Computed values

Calculations on Zr<sub>2</sub>Ti<sub>2</sub>PbAs (I4mm) with MACE-MPA-0 (machine-learned potential) yield a lowest optical phonon at the zone centre (negative if imaginary) of 81.11 cm⁻¹.

With DFT-r2SCAN, we obtain for LaCoAl<sub>5</sub> (P4/mmm) (at 6 GPa) a lowest optical phonon at the zone centre (negative if imaginary) of 154.6 cm⁻¹.

Calculations on SrLaAg<sub>2</sub>Ga<sub>2</sub> (P-3m1) (+2.4% uniaxial strain along [11-20], other dimensions held) with DFT-HSE06 (remark: doubtful: it relaxed to a cell whose proportions differ from the given one's by over 8%) yield a lowest optical phonon at the zone centre (negative if imaginary) of 70.16 cm⁻¹.

Calculations on Mg<sub>2</sub>SnGeN<sub>4</sub> (Pmn2<sub>1</sub>) (-1.5% uniaxial strain along [100]) with DFT-PBEsol yield a lowest optical phonon at the zone centre (negative if imaginary) of 98.85 cm⁻¹, a mean electronic relative permittivity of 5.619 and a long-wavelength refractive index (mean over directions) of 2.370.